Calculated properties

Sn6Co4Ca (I-42m)
functional: r2SCAN+rVV10
cell volume: 409.4 Å³
number of formula units Z: 2

MoVN (P4/nmm)
functional: r²SCAN
cell volume (6 atoms): 66.07 Å³

Fe (I4/mmm)
functional: GGA-PBE
cell volume (2 atoms): 21.53 Å³

ordered HgSe0.75Te0.25 (R-3m)
functional: r2SCAN+rVV10
cell volume (hexagonal axes): 581.8 Å³
number of atoms in the cell: 24
volume per atom: 24.24 Å³

Mn3Se2S (P-3m1)
functional: r2SCAN+rVV10
cell volume: 112.4 Å³
number of atoms in the cell: 6
volume per atom: 18.73 Å³

PdFe4Ni4S8 (F-43m)
functional: r²SCAN
cell volume: 1093 Å³
number of atoms in the cell: 68

AlBAs2 (P-4m2)
functional: PET-OMat-S (machine-learned potential)
cell volume (Z = 1): 74.31 Å³

L12 Ag3Mg (Pm-3m)
functional: PET-OMAD-S (machine-learned potential)
cell volume (4 atoms): 67.71 Å³
volume per atom: 16.93 Å³

BiAg2Ca5 (I4/mcm)
functional: r²SCAN
cell volume: 975.4 Å³
number of formula units Z: 4

Hf3GeO8 (I-42m)
functional: HSE06
cell volume: 259.0 Å³
number of formula units Z: 2

PtPdSi (Pm)
functional: r²SCAN
cell volume (9 atoms): 129.4 Å³
volume per atom: 14.38 Å³

NbZrN3 (R3c)
functional: r²SCAN
cell volume (hexagonal axes): 367.2 Å³
number of atoms in the cell: 30

NiNb (R-3m)
functional: LDA
cell volume (hexagonal axes, Z = 3): 82.40 Å³
volume per atom: 13.73 Å³

ZnAl2SiP4 (I-4)
functional: r²SCAN
cell volume: 315.0 Å³
number of formula units Z: 2
volume per atom: 19.69 Å³

WCrPb2O6 (Fm-3m)
functional: CHGNet 0.3.0 (machine-learned potential)
cell volume: 520.4 Å³
number of atoms in the cell: 40

MoWNb2 (Cmm2)
functional: PET-OMAD-S (machine-learned potential)
cell volume: 131.7 Å³
number of formula units Z: 2

PbTe2O5 (P2_1/c)
functional: GGA-PBEsol
cell volume (32 atoms): 560.8 Å³

Al2B2PAs3 (Cm)
functional: MACE-MPA-0+D3(BJ) (machine-learned potential)
cell volume (16 atoms): 275.4 Å³

AuCl3 (P2_1/c)
functional: rev-vdW-DF2
cell volume (16 atoms): 414.7 Å³
volume per atom: 25.92 Å³

ordered Sn0.375Ge0.375Si0.25 (P3m1)
functional: MACE-MPA-0 (machine-learned potential)
cell volume (8 atoms): 213.7 Å³
volume per atom: 26.71 Å³

BiZn2Ca2Ba2As3 (Cm)
functional: r²SCAN
cell volume (Z = 2): 571.0 Å³
volume per atom: 28.55 Å³

PbSi4C5 (R3m)
functional: PBEsol+D3
cell volume (hexagonal axes): 354.1 Å³
number of formula units Z: 3
volume per atom: 11.80 Å³

HgBaS2 (Pmc2_1)
functional: r2SCAN+rVV10
cell volume (16 atoms): 444.5 Å³

MoP (Pnma)
functional: GGA-PBEsol
cell volume (8 atoms): 113.4 Å³